crystal & space group & method & remark & energy of formation [eV per atom] \\
\hline
Sc2ZrTiCo4 & P4/mmm & r²SCAN+rVV10 & doubtful & -0.36 \\